Simulation summary

crystal  space group  theory  result
KSbP₂S₆  P2₁  r²SCAN+rVV10  lowest zone-centre optical mode frequency 49 1/cm; maximum zone-center phonon frequency with LO-TO splitting 679 1/cm; mean infrared-active phonon frequency 72 1/cm
CuC₄N₃  P2₁  r²SCAN+D4  lowest zone-centre optical mode frequency 37 1/cm; maximum zone-center phonon frequency with LO-TO splitting 2280 1/cm
Cs6HTe2F  Fm-3m  r²SCAN+rVV10  lowest zone-centre optical mode frequency 11 1/cm; maximum zone-center phonon frequency with LO-TO splitting 754 1/cm
BiSI  Pmmn  r²SCAN+rVV10  lowest zone-centre optical mode frequency 7 1/cm; maximum zone-center phonon frequency with LO-TO splitting 262 1/cm; mean infrared-active phonon frequency 7 1/cm